Simulation summary

V$_{4}$GeC$_{2}$ in Cmcm was studied in r2SCAN, where its unit-cell volume equals 312.2 Å³ and its number of atoms in the cell equals 28.
Cs$_{2}$Na$_{2}$SnSi$_{11}$As$_{10}$P$_{2}$ in Pm was studied in r2SCAN, where its unit-cell volume (28 atoms) equals 779.0 Å³ and its volume per atom equals 27.82 Å³.
Xe in Fm$\bar{3}$m was studied in HSE06+D3, where its unit-cell volume equals 286.6 Å³ and its number of atoms in the cell equals 4.
Within r2SCAN, WReOs2B2 in P3m1 is found to have a unit-cell volume of 71.10 Å³ and a number of atoms in the cell of 6.
Within HSE06, malayaite (CaSnSiO$_{5}$) is found to have a unit-cell volume of 393.3 Å³, a number of formula units Z of 4 and a volume per atom of 12.29 Å³.
Sc6ZnAl5 in Cmmm was studied in r2SCAN, where its unit-cell volume (Z = 2) equals 458.8 Å³.
RbSc$_{5}$S$_{8}$ in C2/m was studied in r2SCAN, where its unit-cell volume equals 638.7 Å³ and its number of atoms in the cell equals 28.
Nd2ThN3 in I4/mmm was studied in PBEsol, where its unit-cell volume equals 200.5 Å³ and its number of formula units Z equals 2.
Within PBE, ZrSiGe$_{2}$ in R3m is found to have a unit-cell volume (hexagonal axes, Z = 3) of 306.2 Å³.
Sr$_{3}$HfTiO$_{7}$ in I4mm was studied in SevenNet-l3i5+D3(BJ) (machine-learned potential), where its unit-cell volume equals 333.9 Å³, its number of atoms in the cell equals 24 and its volume per atom equals 13.91 Å³.
Within r2SCAN+SOC, BaMgHg2Al2 in P-3m1 is found to have a unit-cell volume (Z = 1) of 148.2 Å³.
Cd$_{4}$Co in I4/m was studied in BEEF-vdW, where its unit-cell volume equals 203.4 Å³, its number of formula units Z equals 2 and its volume per atom equals 20.34 Å³.
Within r2SCAN+rVV10, Tl$_{2}$CdNpCl$_{8}$ in P2/m is found to have a unit-cell volume (Z = 1) of 371.0 Å³ and a volume per atom of 30.92 Å³.
TiSnPtS6 in P3m1 was studied in r2SCAN+D3(BJ), where its unit-cell volume (Z = 1) equals 183.6 Å³.
Mg11Mn8Fe2Ge8VO40 in R-3m was studied in r2SCAN+U, where its unit-cell volume (hexagonal axes, 210 atoms) equals 2213 Å³.
Within r2SCAN+rVV10, RbFeF6 in R-3m is found to have a unit-cell volume (hexagonal axes, 24 atoms) of 348.6 Å³ and a volume per atom of 14.52 Å³.
Within PET-OMat-S (machine-learned potential), LaHf$_{3}$Bi$_{5}$ in P$\bar{6}$2m is found to have a unit-cell volume (9 atoms) of 367.5 Å³.
Nb$_{2}$PdIn in I4/mmm was studied in r2SCAN, where its unit-cell volume (8 atoms) equals 140.6 Å³.
Within r2SCAN, HfTiZnN in P6$_{3}$mc is found to have a unit-cell volume (Z = 2) of 114.6 Å³.
orthorhombic BeSiN2 in Pna21 was studied in r2SCAN, where its unit-cell volume (Z = 4) equals 133.6 Å³.
NaSbTeO$_{6}$ in P312 was studied in r2SCAN, where its unit-cell volume (Z = 1) equals 120.9 Å³ and its volume per atom equals 13.43 Å³.
Within SOGGA, TiAlO3 in R-3 is found to have a unit-cell volume (hexagonal axes) of 283.5 Å³, a number of atoms in the cell of 30 and a volume per atom of 9.452 Å³.
Within r2SCAN, betaII-Li$_{3}$VO$_{4}$ is found to have a unit-cell volume of 168.2 Å³ and a number of atoms in the cell of 16.
Al$_{2}$PN in I$\bar{4}$2d was studied in r2SCAN, where its unit-cell volume (16 atoms) equals 234.4 Å³.